Simulation summary

GaTeSiAs, sheet, two layers, turned 180°, Te over As; rev-vdW-DF2; bilayer E$_{bind}$ per unit area 0.171 J/m^2